| Formula | Space group | Theory | Result |
|---|---|---|---|
| orthorhombic ScSr<sub>2</sub>TaO<sub>6</sub> | Pmm2 | DFT-PBEsol | conventional cell volume 132.2 Å³; number of atoms in the cell 10 |
| orthorhombic BAl<sub>3</sub>P<sub>3</sub>Sb | Pmm2 | AM05 | volume of the conventional unit cell 158.9 Å³; number of formula units Z 1 |
| tetragonal AuBiO<sub>2</sub> | P4mm | PBE+D4 | cell volume (Z = 1) 62.34 Å³ |
| monoclinic Pd<sub>8</sub>SnGe | C2/m | HSE03 | unit cell volume (20 atoms) 333.7 Å³ |
| monoclinic CuScCl<sub>4</sub> | C2/c | r2SCAN+rVV10 | conventional cell volume (Z = 4) 555.4 Å³ |
| monoclinic SnGe<sub>3</sub>Te<sub>4</sub> | Cm | DFT-PBEsol | cell volume (16 atoms) 435.7 Å³; volume per atom 27.23 Å³ |
| orthorhombic Ca<sub>2</sub>RhZn<sub>2</sub> | Immm | DFT-r2SCAN | cell volume 214.1 Å³; number of atoms in the cell 10 |
| orthorhombic HgCd<sub>3</sub>As<sub>2</sub>I<sub>3</sub> | Pbca | DFT-HSE06 | volume of the conventional unit cell 2335 Å³; number of atoms in the cell 72 |